DFT results

1. hafnium carbodiimide [Pbcn, No. 60]: r²SCAN ion-clamped dielectric constant (r²SCAN) 4.29
2. Zn2AsCl [I-42d]: r²SCAN valence-band hole effective mass within the ab plane 2.4 m0, hole effective mass along c 1.4 m0
3. Na3Hg2 [P42/mnm, No. 136]: r²SCAN dip position in the reflection spectrum 440 nm, dip reflectance 37 %
4. MgCdO2 [R3m, No. 160]: r²SCAN DOS effective mass m_d* of the conduction band 0.25 m0, N_c at room temperature 3.2e+18 cm^-3, effective mass (holes) 2.3 m0, effective hole mass for density of states calculations 5.6 m0, valence band effective density of states N_v at room temperature 3.4e+20 cm^-3, splitting of the top two valence bands 0.00 eV
5. HgSbSe [R-3m, No. 166]: r2SCAN+rVV10 atomic volume 31.6 Å3/atom
6. La3Ga5O12 [Ia-3d], at 600 K: r²SCAN isotopically pure lattice thermal conductivity 3.7 W/m-K, C_V 3.05 MJ/(m³ K), anharmonic phonon line width in % of frequency (heat-capacity-weighted average) 4.2, percentage ratio of third-order to harmonic forces under classical thermal sampling 22
7. CaY3Co [Pm-3m]: r²SCAN 3d-projected local density of states at the Fermi level per eV per calcium atom 0.89, 4d-projected local density of states at the Fermi level per eV per yttrium atom 1.28, 3d-projected local density of states at the Fermi level per eV per cobalt atom 0.46
8. Be2Si2P3Bi [C2, No. 5]: GLLB-SC conduction-band effective mass 0.24 m0
9. α-silver gallium oxide, C_O: r2SCAN with HSE06 band edges (remark: further charges may be stable) (0/1-) defect level above the top of the valence band 1.65 eV, (0/1-) defect level below the bottom of the conduction band 0.37 eV
10. FrAuUTe3 [Cmcm, No. 63]: r2SCAN+rVV10 shortest Au–Te bond length 2.74 Å, shortest U–Te bond length 3.05 Å, shortest Fr–Te bond length 3.88 Å
11. V2Pd13 [P-1, No. 2]: r²SCAN elastic stiffness constant C11 289 GPa, elastic stiffness constant C12 130 GPa, elastic stiffness constant C13 130 GPa, elastic stiffness constant C22 262 GPa, elastic stiffness constant C23 152 GPa, elastic stiffness constant C33 268 GPa
12. Ti3MoCo2Si3 [Amm2]: SevenNet-l3i5 (machine-learned potential) B_0 182 GPa
13. SmCuPb [P63mc, No. 186]: r²SCAN ρ (I ∥ a) at room temperature 27 micro-ohm cm, resistivity ρ_c at room temperature 81 micro-ohm cm
14. Ca2NbWN5 [Cmc21], at 300 K: r²SCAN median speed of the phonons responsible for heat conduction along the hardest heat-flow direction 1.8 km s⁻¹, median τ_ph (heat carriers, lowest-κ direction) 7.6 ps
15. BeAl2SiN4 [I-42m, No. 121], valence-band holes: HSE06+SOC Seebeck coefficient at 600 K and a carrier concentration of 1e+18 cm⁻³ 814 μV/K, Seebeck coefficient at 600 K and a carrier concentration of 1e+19 cm⁻³ 616 μV/K, Seebeck coefficient at 600 K and a carrier concentration of 1e+20 cm⁻³ 418 μV/K, Seebeck coefficient at 600 K and a carrier concentration of 1e+21 cm⁻³ 224 μV/K
16. Im-3m Mo(111) on C2/c CaGa4O7(20-1): r2SCAN+rVV10 (remark: this method failed a lab check: work of separation) ideal work of separation 2.31 J m⁻²